First-principles data

1. cristobalite-type BPO<sub>4</sub> (#82): DFT-PBEsol unit cell volume (12 atoms) 127.9 Å³